Simulation summary

crystal, symmetry, theory, remark, result
W₈₀Cu₁₅P₅ glass, -, DFT (r2SCAN), a learned potential made the glass, vibrational entropy at 300 K 4.43 k_B per atom; zero-point energy 27.9 meV/atom
AuBaBiSr, F4̄3m, r²SCAN+rVV10, -, isochoric heat capacity (50 K) 72.0 J/(mol K); isochoric heat capacity (100 K) 91.2 J/(mol K); isochoric heat capacity (200 K) 97.6 J/(mol K); isochoric heat capacity (298 K) 98.8 J/(mol K); isochoric heat capacity (600 K) 99.6 J/(mol K); isochoric heat capacity (1000 K) 99.6 J/(mol K)
AsDyS, Pnma, DFT (r2SCAN), -, energy above hull 0.0 meV/atom; states at Fermi level 0.006 per eV per atom; unenhanced Sommerfeld coefficient 0.042 mJ/(mol K²); density 7.22 g/cm³
HfZr2Ag, P4/mmm, DFT (r2SCAN), -, energy above hull 14 meV/atom; cohesive energy 5.22 eV/atom; states at Fermi level 0.70 per eV per atom; unenhanced Sommerfeld coefficient 6.60 mJ/(mol K²); density 9.10 g/cm³; formation energy with spin-orbit coupling -0.073 eV/atom